Pt23Ag8Ge5 (space group C2) / r2SCAN+rVV10 / magnetic moment 0.00 μB/formula unit
Sr₂Lu₂O₅ (space group P2₁/m) / DFT-r2SCAN / magnetic moment 0.00 μB/formula unit
MgBeC (space group P6₃/mmc) / DFT-r2SCAN / magnetic moment 0.00 μB/formula unit
Fe₃PbGe₂ (space group P-6m2) / DFT-PBEsol (remark: another spin order may be lower) / magnetic moment 4.55 μB/formula unit
V₂Zr₃S₃Se₇ (space group P3m1) / rev-vdW-DF2 (remark: another spin order may be lower) / magnetic moment 2.21 μB/formula unit
CaY7Mn7ThO24 (space group P1) / r2SCANh / magnetic moment 28.0 μB/formula unit
CsMoSO₆ (space group P312) / mBEEF (remark: another spin order may be lower) / magnetic moment 1.00 μB/formula unit
Ce₂PuTaN₆ (space group P2₁/c) / DFT-r2SCAN / magnetic moment 3.0 μB/formula unit
Gd₂AsO₅ (space group P4/n) / DFT-r2SCAN (remark: the magnetic order is undecided) / magnetic moment 0.00 μB/formula unit
FeCo6Ni5 (space group Immm) / DFT-PBEsol / magnetic moment 15.64 μB/formula unit
Ge2TeS6 (space group P21/c) / r2SCAN+rVV10 / magnetic moment 0.00 μB/formula unit
Gd₃Ni₄Si₂P₂ (space group Immm) / PBE+U (remark: another spin order may be lower) / magnetic moment 21.62 μB/formula unit
NbCo₆Mo (space group P4/mmm) / optB86b-vdW (remark: another spin order may be lower) / magnetic moment 3.16 μB/formula unit
Sr2ScTaO6 (space group P21/c) / DFT-r2SCAN / magnetic moment 0.00 μB/formula unit
Zr₄FeCo₃ (space group I4/mmm) / DFT-PBEsol (remark: doubtful: it relaxed to a cell whose proportions differ from the given one's by over 8%) / magnetic moment 2.42 μB/formula unit
Ni₅Pt₆Ge (space group Immm) / DFT-r2SCAN / magnetic moment 5.84 μB/formula unit